Simulation summary

## C20H16Cl6N4O4 (space group P-1)
r²SCAN+rVV10 results
electron occupation of the 2p subshell per carbon atom: 2.5
occupied C 2p band center relative to the valence band maximum: -6.04 eV
electron occupation of the 1s subshell per hydrogen atom: 0.6
occupied H 1s band center relative to the valence band maximum: -7.21 eV
electron occupation of the 2p subshell per oxygen atom: 4.6
occupied O 2p band center relative to the valence band maximum: -3.73 eV

## B13C2(01-15) on a Si(110) substrate
r²SCAN+rVV10 results
remark: this method failed a lab check: work of separation
ideal work of separation (W_sep): 3.25 J/m2

## Ag2CdGeSeTe3 (space group Cm), +2% uniaxial strain along [100]
HSE results
calculated band gap: 0.60 eV

## CsNbB2O6 (space group Pmn2_1)
r²SCAN results
bulk modulus: 57 GPa

## W2IrPt (space group Pmmm)
r²SCAN results
ΔEf: -0.24 eV per atom

## SnGeSe2 (space group Pmn2_1)
r²SCAN+rVV10 results
electron effective mass: 0.34 m0

## ScCoIrB2 (space group I-4m2)
r²SCAN results
resistivity–mean free path product along the worst axis: 13.7 ×10⁻¹⁶ Ω m²

## Ca2Rh4GaSn3 (space group P-4m2)
r²SCAN results
electron occupation of the 5s subshell per tin atom: 1.4
barycentre of the filled part of the Sn 5s band referenced to the Fermi energy: -7.99 eV
electron occupation of the 5p subshell per tin atom: 2.8
barycentre of the filled part of the Sn 5p band referenced to the Fermi energy: -3.19 eV

## YbO(OH) (space group Pnma)
r²SCAN results
nearest-neighbour O–H distance: 0.99 Å
nearest-neighbour Yb–O distance: 2.17 Å

## SnCl4 (space group I-42m)
r²SCAN+D3(BJ) results
lowest ω_opt(Γ) (< 0 if imaginary): 63.04 cm^-1

## Ir11Zn6B5 (space group Pmm2), 193Ir Mössbauer effect
r²SCAN results
mean isomer shift δ with respect to metallic iridium: -0.58 mm/s

## Sc4TeS2 (space group Cmcm)
r²SCAN results
partial DOS of Sc 3d states at EF per eV and Sc atom: 0.88
partial DOS of Te 5s states at EF per eV and Te atom: 0.010
partial DOS of Te 5p states at EF per eV and Te atom: 0.065
partial DOS of S 3p states at EF per eV and S atom: 0.050

## ZnPt3O6 (space group Cmmm)
r²SCAN results
hole Fröhlich coupling constant: 0.960
polaronic binding energy of a hole: 29 meV
polaron effective mass mp* (holes): 1.1 m0
effective longitudinal optical phonon frequency: 31 meV

## KHgI3·H2O (space group Pna2_1)
r²SCAN+rVV10 results
calculated smallest same-k valence-to-conduction gap with SOC: 1.80 eV

## WRh2Pt6 (space group P4_2/mnm)
r²SCAN results
DOS at the Fermi level (SOC included): 0.97 per eV per atom
SOC-corrected cohesive energy: 5.67 eV per atom

## Ni3TiTe4 (space group P-43m)
HSE results
calculated band gap: 0.00 eV

## Y5Zr4Co4 (space group I4/m)
r²SCAN results
EFG Vzz (Zr): 4.37 ×10²¹ V/m²
EFG asymmetry (Zr): 0.40
Zr quadrupolar coupling magnitude: 18.6 MHz
maximum zirconium nuclear quadrupole resonance (NQR) frequency: 5.42 MHz
EFG Vzz (Co): -3.18 ×10²¹ V/m²
EFG asymmetry (Co): 0.08

## C15H15NO8 (space group P-1), point defect V_N, in equilibrium with the phases into which the crystal would decompose
r²SCAN+rVV10 with HSE06 band edges results
formation energy (charge +1, Fermi level at VBM): 0.69 eV
formation energy (charge 0, Fermi level at VBM): 0.63 eV
formation energy (charge -1, Fermi level at VBM): 3.55 eV

## Nb14VPt (space group P4/mmm)
r²SCAN results
ΔEf: -0.12 eV per atom

## MgPt2Al (space group I4/mmm)
HSE results
remark: without LO-TO splitting
ω_max(Γ): 351 cm^-1

## TlRhF4 (space group C2/c)
r²SCAN results
average atomic basin volume of thallium from Bader analysis: 26.3 Å³
average atomic basin volume of rhodium from Bader analysis: 12.0 Å³
average atomic basin volume of fluorine from Bader analysis: 12.7 Å³

## LiMg2AlTe4 (space group I-42m)
r²SCAN+rVV10 results
mean atomic volume: 31.6 Å3/atom

## wurtzite GaAs (space group P63mc), -3% biaxial strain in the (11-20) plane
r²SCAN results
hole effective mass (harmonic mean over directions): 0.174 m0
elastic strain energy: 21.62 meV atom⁻¹
mean in-plane stress σ∥ (positive = tensile): -5.064 GPa
measured: unstrained GaAs (zinc blende, F-43m): hole mass 0.5 m_e

## half-Heusler HfNiSn (space group F-43m)
r²SCAN results
cV(298 K): 0.199 J g⁻¹ K⁻¹

## Cu2HgSnS3Te (space group Cm), +1.8% shear strain between [001] and [010]
HSE results
remark: doubtful
calculated band gap: 0.53 eV

## KPt2Se3 (space group R-3m), at 300 K
r²SCAN+rVV10 results
wavenumber below which modes carry 50% of the heat in a polycrystal with 100 nm grains: 39 cm^-1
wavenumber below which modes carry 90% of the heat in a polycrystal with 100 nm grains: 126 cm^-1

## CdHfO3 (space group Pnma)
r²SCAN shifted to the HSE06 gap results
long-wavelength refractive index: 2.08
optical permittivity ε_opt: 4.34
index of refraction at 589 nm: 2.13
long-wavelength birefringence: 0.022
Δn at 589 nm: 0.024
constringence: 33

## Ag2GaAl4 (space group R-3m), (11-20) surface, 4.5 Å film
HSE results
remark: doubtful: it includes the strain energy of another functional's geometry
specific surface energy: 0.87 J/m2

## FeP3 (space group P-1)
r²SCAN results
me* at 11° from the (100) plane normal: 1.0 m0
conduction-band effective mass 27° off the ac-plane normal: 1.7 m0
electron effective mass in a direction tilted 18 degrees from the c axis: 4.0 m0

## CsGeTaS5 (space group P-1)
HSE results
calculated band gap: 1.71 eV
measured: CsGeTaS5 (triclinic): band gap 1.99 eV

## Mo3Cr13 (space group Amm2)
r²SCAN results
G: 115 GPa
tensile modulus: 263 GPa

## MgSc2HfN4 (space group P2/m), +3% uniaxial strain along [100]
GGA-PBEsol results
lowest ω_opt(Γ) (< 0 if imaginary): 111.5 cm^-1